Calculated properties

- AuCu2Li in #119: r2SCAN volume of the unit cell 105.1 Å³, number of atoms in the cell 8, volume per atom 13.14 Å³
- ZrCu2Cd in #225: PBE conventional cell volume (Z = 4) 262.7 Å³
- hexagonal Pd2Ge in P-62m: PBE unit cell volume (Z = 3) 140.5 Å³, volume per atom 15.61 Å³
- pyrite-type magnesium difluoride: PET-MAD-S 1.6 (machine-learned potential) unit cell volume 119.2 Å³, number of formula units Z 4
- K2AlH5 in #123: HSE06 cell volume 124.3 Å³, number of atoms in the cell 8
- Rb2CuAuIBr5 in #42: PBEsol volume of the unit cell (40 atoms) 1253 Å³
- Nb8Ta3AlMo4 in #221: r2SCAN unit-cell volume 275.8 Å³, number of formula units Z 1
- CdZnSSe in #156: PBE+D3(BJ) unit cell volume 95.08 Å³, number of formula units Z 1
- Co2PtPd in #123: EAM (force field) cell volume V 51.98 Å³, number of atoms in the cell 4, volume per atom 12.99 Å³
- Cu3AgCd2Si2Te8 in #5: r2SCAN unit-cell volume (Z = 2) 923.0 Å³, volume per atom 28.84 Å³
- Rb2HgTe in #225: HSE06 cell volume 660.0 Å³, number of atoms in the cell 16, volume per atom 41.25 Å³
- SnMo3Se8 in #148: r2SCAN unit cell volume (hexagonal axes) 787.0 Å³, number of formula units Z 3